{"formula": "TaCo4Ga3", "sg": "I4/mmm, tetragonal", "case": "(100) facet, terminated by TaCo4Ga3 over TaCo4Ga3", "xc": "r2SCAN", "Ta surface-atom displacement along the outward normal, referenced to the slab center [Å]": -0.03}